| Compound | Space group | Functional | Unit cell volume (24 atoms) [Å³] |
|---|---|---|---|
| PbSi$_2$S | Cm, No. 8 | rev-vdW-DF2 | 593.5 |
| NbCuCo$_4$ | F$\bar{4}$3m, No. 216 | SOGGA | 274.6 |